First-principles data

r²SCAN run on Lu3Ir2Ge3 (space group Cmcm) finished: states at the Fermi level per eV per atom of its element (Lu 5d) = 0.34, states at the Fermi level per eV per atom of its element (Lu 4f) = 0.003, states at the Fermi level per eV per atom of its element (Ir 5d) = 0.37, states at the Fermi level per eV per atom of its element (Ge 4s) = 0.014, states at the Fermi level per eV per atom of its element (Ge 4p) = 0.24
r²SCAN run on ZrZnIn (space group P63/mmc) finished: mean interband ε2 from 800 to 2500 nm = 25
r²SCAN+rVV10 with HSE06 band edges run on Ba2YAlSe5 (space group P-1), Zr on Y's site (remark: further charges may be stable) finished: emission width at 300 K (hole capture at charge 0) = 0.36 eV
GGA-PBEsol run on Ti2TaV3C4 (space group C2) (remark: doubtful: it relaxed to a cell whose proportions differ from the given one's by over 8%) finished: density of states within about 0.4 eV of the Fermi level = 0.445 states/eV per atom, shear modulus (Hill average) = 140.4 GPa, Young's modulus (Hill average) = 346.4 GPa, highest zone-centre vibration of the computed cell = 772.4 cm⁻¹, energy of mixing from TiTa2C2 and TiV2C2 in the Immm structure = 17.99 meV/atom, Poisson's ratio (Hill average) = 0.233
r²SCAN run on Fe5RhAl6 (space group Cmmm) finished: largest spin moment within a sphere = 2.29 μB
r²SCAN run on Pd7Sb3 (space group C2/m) finished: volume = 17.1 Å³/atom
the study of adsorption in BEEF-vdW (on RPBE's structures) run on NiSi2 (111) surface (space group Fm-3m) finished: spread of the adsorption energy of H over BEEF-vdW's ensemble = 0.11 eV, spread of the adsorption energy of CO over BEEF-vdW's ensemble = 0.12 eV, spread of the adsorption energy of H less that of CO over BEEF-vdW's ensemble = 0.10 eV
r²SCAN+U+rVV10 run on MnGeTeO6 (space group P21) finished: energy of formation = -1.63 eV/atom
r²SCAN run on MgZnO2 (space group R-3m) finished: nearest neighbours (Mg–O) = 2.10 Å, nearest neighbours (Zn–O) = 2.14 Å
B3LYP+SOC run on Ba2PdO4 (space group Cmmm) finished: theoretical band gap = 1.97 eV
r²SCAN+rVV10 run on TaO2I (space group Cmcm) finished: mean electron mass = 0.49 m_e
HSE run on amorphous O66.67Zr33.33, substitutional sulfur on the oxygen site, averaged over sites (remark: this method missed its lab check; a learned potential made the glass) finished: vertical level above valence band (charge 0 to +1) = 0.63 eV, vertical level below conduction band (charge 0 to +1) = 4.57 eV, vertical level above valence band (charge -1 to 0) = 3.65 eV, vertical level below conduction band (charge -1 to 0) = 1.52 eV
r²SCAN + spin-orbit coupling run on LaCuOSe (space group P4/nmm), p-type transport finished: Seebeck coefficient at 300 K (doping 1e+18 per cm³) = 513 μV/K, Seebeck coefficient at 300 K (doping 1e+19 per cm³) = 320 μV/K, Seebeck coefficient at 300 K (doping 1e+20 per cm³) = 162 μV/K, Seebeck coefficient at 300 K (doping 1e+21 per cm³) = 59 μV/K
r²SCAN with HSE06 band edges run on Mg3ZnO4 (space group P-43m) (remark: only lower bounds) finished: p type limit above valence band = 0.27 eV, n type limit below conduction band = -1.09 eV
r²SCAN+rVV10 run on Rb3TlO2 (space group Pmmn) finished: energy above hull = 0.0 meV/atom, cohesive energy = 2.90 eV/atom, density = 5.06 g/cm³, formation energy with spin-orbit coupling = -1.137 eV/atom
r²SCAN run on Y7Ag3 (space group P63mc) finished: states at the Fermi level = 0.85 per eV per atom